Computed values

Formula; Symmetry; Theory; Remark; Result
BaLiTeF; P4/nmm, No. 129; PBEsol; -; unit cell volume (Z = 2) 191.9 Å³
CdCu2GeSSe3; Cm, No. 8; PET-MAD-S 1.6 (machine-learned potential); -; "cell volume 355.9 Å³; number of atoms in the cell 16"
SnInZn2Pd4; P4/mmm, No. 123; r2SCAN; -; cell volume (8 atoms) 126.7 Å³
CdSbI; P21/m, No. 11; r2SCAN+D3(BJ); -; "unit cell volume 231.6 Å³; number of atoms in the cell 6; volume per atom 38.59 Å³"
WC; Fm-3m; PBE; -; "cell volume 83.28 Å³; number of formula units Z 4; volume per atom 10.41 Å³"
MgZnSe2; P3m1; PBE; -; "cell volume 303.1 Å³; number of formula units Z 3"
Ni4Cu5; I4/mmm; PBEsol; -; "cell volume V 195.1 Å³; number of atoms in the cell 18"
Rh2LaB2C; I4/mmm, No. 139; r2SCAN; -; "unit cell volume (12 atoms) 155.6 Å³; volume per atom 12.96 Å³"
InGaB2N4; Pm; PBEsol; -; "cell volume V 83.77 Å³; number of atoms in the cell 8"
Na2KCsTe2; P4mm, No. 99; r2SCAN+D3(BJ); -; "unit cell volume 222.8 Å³; number of formula units Z 1"
Co3MoSiGe3; P1, No. 1; PET-OMat-S (machine-learned potential); -; conventional cell volume (Z = 1) 105.8 Å³
Ag3TeSe3F; R3m; HSE06; -; "conventional cell volume (hexagonal axes) 656.7 Å³; number of formula units Z 3"
AgInOS; P21/c; PBEsol; -; "unit cell volume 304.9 Å³; number of atoms in the cell 16"
Ge2BC2; I4/mmm, No. 139; RPBE; -; "volume of the unit cell 129.8 Å³; number of formula units Z 2"
RuS2; P42/mnm; LDA; -; "cell volume V 99.86 Å³; number of atoms in the cell 6; volume per atom 16.64 Å³"
Hf7O8N4; P-1; r2SCAN+rVV10; -; "cell volume 225.9 Å³; number of atoms in the cell 19"
Fe3Se2S; Pmmn, No. 59; r2SCAN; -; "unit cell volume 257.5 Å³; number of atoms in the cell 12"
Li2S; P42/mnm; r2SCAN+D3(BJ); doubtful; "conventional cell volume (Z = 2) 105.1 Å³; volume per atom 17.51 Å³"
HfTaCoSi2; I-4m2; BEEF-vdW; -; "unit cell volume (Z = 2) 157.8 Å³; volume per atom 15.78 Å³"
β-quartz silicon(IV) oxide; -; r2SCAN; -; unit-cell volume (9 atoms) 123.0 Å³
AlLuLa2O6; R-3, No. 148; HSE06; -; "conventional cell volume (hexagonal axes) 381.9 Å³; number of formula units Z 3; volume per atom 12.73 Å³"
ZrAg2K2Te4; C222, No. 21; r2SCAN+rVV10; -; cell volume V (18 atoms) 596.0 Å³
Rb2CaMgBi2; P-4m2; r2SCAN+D3(BJ); -; "conventional cell volume 229.3 Å³; number of atoms in the cell 6"
Pd6NbSb; P4/mmm, No. 123; optB88-vdW; -; "unit cell volume 129.7 Å³; number of formula units Z 1"